Calculated properties

Na2PdCl4 (P21/c, monoclinic) by r2SCAN+rVV10 → unit cell volume 311.9 Å³, number of atoms in the cell 14